Task: estimate the r2SCAN meta-GGA result for YRuIrGe2 [I-4m2].
Answer: interband contribution to ε2 at 3 eV 11 and interband contribution to ε2 at 5 eV 9.3

Q: What does r2SCAN meta-GGA give for Ag5AuF6 (silver gold fluoride) [C2/m, No. 12]?
A: The pressure derivative of the band gap is -17.5 meV/GPa, the theoretical band gap volume deformation potential is 0.88 eV, the theoretical derivative of the smallest direct gap with respect to ln V is 2.22 eV and the bulk modulus B is 50.4 GPa.

Task: estimate the HSE06 hybrid DFT result for a neutral missing Si atom (v_{Si}) (site 7 of 10) in Sn3GeSi10 [R3m, No. 160] (42 atoms/cell).
Answer: theoretical energy gap between occupied and unoccupied states 0.000 eV, cell spin magnetic moment 0.000 μ_B and largest on-site spin moment 0.016 μ_B

Q: What does r2SCAN meta-GGA give for Sr8GaRh3O16 [I-42m]?
A: The average Sr Bader charge is 1.60 e, the average Ga Bader charge is 2.01 e, the average Rh Bader charge is 1.66 e and the average O Bader charge is -1.24 e.

Task: estimate the r2SCAN+rVV10 result for MoO3 (100) on a Rb2S3 (010) substrate.
Answer: work of separation per unit area 0.718 J m⁻², minimum distance across the interface d_min 2.91 Å and interface dipole 4.08 eV

Task: estimate the r2SCAN meta-GGA result for Cu3ZnTe4 (copper zinc telluride) [P-43m, No. 215].
Answer: Fermi-level DOS including spin-orbit effects 0.53 per eV per atom

Q: What does r2SCAN meta-GGA give for Mg5Ga3 [Fmmm]?
A: The N(EF) is 0.35 per eV per atom.

Task: estimate the r2SCAN meta-GGA result for Ir4Zn3Si (iridium zinc silicide) [I4/mmm, No. 139].
Answer: V/N 13.3 A^3/atom

Q: What does r2SCAN meta-GGA give for YCu8Ag3 [R3m]?
A: The unscreened free-carrier plasma energy ħω_p is 3.90 eV, the minimum unscreened plasma energy over polarizations is 3.73 eV, the plasmonic quality factor −ε1/ε2 at 633 nm is 0.75, the solar absorptivity of the opaque material is 30 %, the luminous transmittance T_lum for a 10 nm thin film is 31 % and the width of the hyperbolic region is 0.00 eV.

Task: estimate the HSE06 hybrid DFT result for Cs2ZnGeTe4 [I-42m, No. 121] (at the lattice parameters of Cs2ZnSnTe4) (remark: without LO-TO splitting).
Answer: highest Γ-point phonon frequency 236 cm^-1

Task: estimate the r2SCAN meta-GGA result for half-Heusler ErNiSb.
Answer: Sb 5p orbital occupancy per atom 3.7 and normalized first moment of the occupied Sb 5p projected density of states about the VBM -3.39 eV

Q: What does r2SCAN+rVV10 give for CuPt-type InGaAs2?
A: The DOS-weighted average phonon frequency ωav is 162 cm^-1, the ΘD from the first moment of the phonon DOS is 311 K, the largest gap in the phonon spectrum is 0 cm^-1, the ZPE is 30.2 meV per atom and the cv at 298 K is 0.281 J/(g K).

Q: What does r2SCAN with HSE06's shift give for amorphous Ta76Ba24 oxide (remark: a learned potential made the glass)?
A: The theoretical optical band gap (Tauc) is 4.819 eV and the n(633 nm) is 2.004.

Task: estimate the HISS result for K2MoCl4Br2 [I4/mmm].
Answer: theoretical Eg 2.20 eV

Q: What does r2SCAN with spin–orbit coupling give for valence-band holes in Na3As-type trisodium antimonide (remark: The undoped crystal's own electrons and holes change the coefficient by 10 μV/K or more up to 10¹⁸ per cm³ at 900 K, and the second set's often at heavier doping and lower temperature too. Those values hang on the gap, and on giving electrons and holes the same relaxation time. r2SCAN usually makes a gap too narrow. HSE06 gives these bands a gap of 0.85 eV)?
A: The Seebeck coefficient S at T = 600 K and doping concentration 1e+18 cm⁻³ is 626 μV/K, the Seebeck coefficient S at T = 600 K and doping concentration 1e+19 cm⁻³ is 430 μV/K, the Seebeck coefficient S at T = 600 K and doping concentration 1e+20 cm⁻³ is 250 μV/K and the Seebeck coefficient S at T = 600 K and doping concentration 1e+21 cm⁻³ is 113 μV/K.

Task: estimate the r2SCAN+U+rVV10 result for FeOBr (iron(III) oxybromide) [Pmmn, No. 59].
Answer: energy above the hull (EAH) 16 meV per atom and density 4.66 g cm⁻³

Task: estimate the r2SCAN meta-GGA result for CaMgAu6 intermetallic [P4/mmm, No. 123].
Answer: average volume of calcium atoms by Bader partitioning 11.7 Å3, average volume of magnesium atoms by Bader partitioning 5.7 Å3 and average volume of gold atoms by Bader partitioning 21.7 Å3

Task: estimate the r2SCAN meta-GGA result for TiIrPtCo intermetallic [Pmmm, No. 47].
Answer: lowest zone-center optical phonon frequency (negative if imaginary) 116.8 cm^-1

Task: estimate the HSE06 with spin–orbit coupling result for RhSbS [P213, No. 198].
Answer: S_undoped(900 K) with DOS scattering 698 μV/K

Q: What does r2SCAN+rVV10 give for C10H20CaN2O8S2 [P-1, No. 2]?
A: The C 2p orbital occupancy per atom is 2.9, the normalized first moment of the occupied C 2p projected density of states about the VBM is -4.36 eV, the O 2p orbital occupancy per atom is 4.9, the normalized first moment of the occupied O 2p projected density of states about the VBM is -2.55 eV, the N 2p orbital occupancy per atom is 3.8 and the normalized first moment of the occupied N 2p projected density of states about the VBM is -4.73 eV.

Task: estimate the PBEsol+DMFT result for Co3Au3Ag2 intermetallic [Pm, No. 6].
Answer: highest long-lived on-site d-electron moment in the paramagnetic (PM) phase 1.734 μ_B and largest unscreened (instantaneous) d-shell local moment 1.903 μ_B

Q: What does DFT (PBEsol) give for Y4Zn4AlPb intermetallic [P4/m, No. 83] ((100) plane strained biaxially by -2.4%)?
A: The V/N is 21.1 A^3/atom.

Q: What does r2SCAN meta-GGA give for H substituting for O (H_{O}) in melt-quenched amorphous tellurium-oxygen (33.3 at.% Te and 66.7 at.% O) (arithmetic mean over sites) (remark: the same calculation in HSE06 failed its lab check; a learned potential made the glass)?
A: The (+1/0) level relative to the valence band maximum is 2.29 eV, the (0/−1) level relative to the valence band maximum is 1.40 eV and the (+1/−1) level relative to the valence band maximum is 1.85 eV.

Task: estimate the r2SCAN+U and HSE06 result for Ba3FeSbO7 [I4mm, No. 107].
Answer: highest electromechanical coupling k² in the thickness-shear mode 2.9 %, largest thin-film piezoelectric coefficient e31,f 0.40 C m⁻² and largest piezoelectric energy harvesting (PEH) figure of merit 1.2 GPa

Task: estimate the r2SCAN+rVV10 result for C12H16F4O4 [P-1].
Answer: second-order elastic constant C24 1.2 GPa, second-order elastic constant C25 -0.1 GPa, second-order elastic constant C26 -3.4 GPa, second-order elastic constant C34 3.4 GPa, second-order elastic constant C35 5.0 GPa and second-order elastic constant C36 1.9 GPa

Q: What does r2SCAN+rVV10 give for TaC (100) on a BaSnO3 (100) substrate?
A: The minimum distance across the interface d_min is 1.98 Å and the interface dipole is 0.0808 eV.

Q: What does r2SCAN and r2SCAN+rVV10 give for ZnIn4P4S [R3m, No. 160] (remark: signs depend on the cell's orientation)?
A: The Pockels tensor component r33 (electronic part) is -3.95 pm/V, the Pockels tensor component r22 (electronic part) is 2.30 pm/V, the Pockels tensor component r51 (electronic part) is 1.36 pm/V and the Pockels tensor component r13 (electronic part) is 1.32 pm/V.

Q: What does r2SCAN meta-GGA give for AgMgRuF6 (silver magnesium ruthenium fluoride) [P-31c, No. 163]?
A: The upper limit of the phonon spectrum is 560 cm^-1, the zone-center wavenumber νLO of the highest longitudinal mode is 560 cm^-1, the DOS-weighted average phonon frequency ωav is 268 cm^-1, the ΘD from the first moment of the phonon DOS is 513 K, the largest gap in the phonon spectrum is 19 cm^-1 and the ZPE is 49.8 meV per atom.

Q: What does r2SCAN meta-GGA give for Zr3Co8Al intermetallic [R3m, No. 160]?
A: The density is 7.93 g cm⁻³.

Q: What does r2SCAN with HSE06 band edges give for Cr substituting for Hf (Cr_{Hf}) in Hf3GeO8 [P-43m, No. 215]?
A: The emission bandwidth at 300 K for electron capture by a center of charge 0 is 0.72 eV.

Task: estimate the r2SCAN meta-GGA result for rorisite (calcium chloride fluoride) [P4/nmm, No. 129].
Answer: vibrational contribution to the free energy at 50 K 39 meV per atom, vibrational contribution to the free energy at 100 K 37 meV per atom, vibrational contribution to the free energy at 200 K 23 meV per atom, vibrational contribution to the free energy at 298 K -1 meV per atom, vibrational contribution to the free energy at 600 K -116 meV per atom and vibrational contribution to the free energy at 1000 K -328 meV per atom

Q: What does r2SCAN meta-GGA give for Co5Al intermetallic [Cmmm, No. 65]?
A: The V/N is 11.2 A^3/atom.